Computed values

## CrFeCoGe (Imm2)
DFT-r2SCAN results
C44: 165 GPa
C55: 124 GPa
C66: 74.8 GPa

## CdCuF4 (I4/mcm, tetragonal)
DFT-r2SCAN results
effective mass of electrons: 45.00 mₑ

## Ge2Ni4Si2Zr3 (Immm, orthorhombic)
DFT-r2SCAN results
mean Bader effective charge Q_B of Zr: 1.59 e
mean Bader effective charge Q_B of Ni: -0.53 e
mean Bader effective charge Q_B of Ge: -1.09 e
mean Bader effective charge Q_B of Si: -0.23 e

## stannite Cu2HgSiTe4, P_Si defect
r2SCAN+rVV10 with HSE06 band edges results
(+1/0) donor level above the valence band: 0.58 eV
donor ionization energy (+1/0): 0.26 eV

## Co3Mg2 (C2/m, monoclinic)
DFT-r2SCAN results
minimum Co–Co interatomic distance: 2.34 Å
distance between the nearest magnesium and cobalt atoms: 2.66 Å
minimum Mg–Mg interatomic distance: 2.72 Å

## AlGeMg2Rh4 (P4/mmm, tetragonal)
DFT-r2SCAN results
ΔH_f: -0.80 eV atom⁻¹

## CaF6VZn (P312, trigonal), +3.6% biaxial (0001) strain at constant perpendicular cell length
CAM-B3LYP results
lowest zone-center optical phonon frequency (negative if imaginary): 130.3 cm⁻¹

## C15H11CrNO3 (P-1, triclinic)
r2SCAN+rVV10 results
electric field gradient V_zz at N: -8.13 ×10²¹ V/m²
EFG asymmetry parameter η at the N site: 0.30
magnitude of e²qQ/h at the N site: 4.02 MHz
N NQR frequency ν_NQR (highest line): 3.31 MHz
electric field gradient V_zz at Cr: 3.88 ×10²¹ V/m²
EFG asymmetry parameter η at the Cr site: 0.03

## ordered chalcopyrite P2SnZn, Se_Sn defect, 1 in every 10 substituted
SevenNet-0 (machine-learned potential) results
substitution energy E_sub: 0.83 eV

## S2ScTl (P63/mmc, hexagonal)
DFT-r2SCAN results
mean Bader effective charge Q_B of Tl: 0.62 e
mean Bader effective charge Q_B of Sc: 1.88 e
mean Bader effective charge Q_B of S: -1.25 e

## Al3CuLa3Pd2 (P31m, trigonal), Gd_La defect, 1 in every 9 substituted
DFT-HSE06 results
remark: doubtful: it includes the strain energy of another functional's geometry
substitution energy E_sub: 0.06 eV

## Al6F21NaRb2 (C2, monoclinic), H_i defect
r2SCAN with HSE06 band edges results
remark: By its imaginary polar vibration the perfect crystal would distort at 0 K, and these numbers are for the undistorted form
(+1/0) donor level above the valence band: 6.84 eV
donor ionization energy (+1/0): 2.72 eV
acceptor ionization energy (0/-1): 6.91 eV
(0/-1) acceptor level below the conduction band: 2.66 eV

## Co6HfTiNbSi6 (Fmm2)
PET-OMat-S (machine-learned potential) results
bulk modulus K: 187 GPa

## Ca3InN3 (P63/m, hexagonal)
DD-RSH-CAM with spin-orbit coupling results
computed difference between the lowest direct and fundamental band gaps (E_dir − E_g) in DD-RSH-CAM: 0.34 eV

## CTiV (I-42d, tetragonal), B_i defect
DFT-r2SCAN results
binding energy of a single interstitial B atom: 0.35 eV
volume occupied by a single inserted B atom: 3.2 Å³
change in total magnetic moment of the cell on adding one B atom: 0.00 Bohr magnetons

## Ru2Sc8Zn (Imm2, orthorhombic)
DFT-r2SCAN results
reflectivity for light of wavelength 450 nm: 50 %
reflectivity for light of wavelength 550 nm: 52 %
reflectivity for light of wavelength 633 nm: 53 %
reflectivity for light of wavelength 650 nm: 53 %